Calculations on monoclinic CuCdAuSiTe$_4$ (space group Pc) with derived from AMSET without the carriers' screening of phonons (r²SCAN's bands fitted to HSE06's, with spin-orbit coupling), and from the phonons' Boltzmann equation (r²SCAN+rVV10) yield a ZT at optimal n-type doping (T = 300 K, calculated κ$_L$) of 0.35.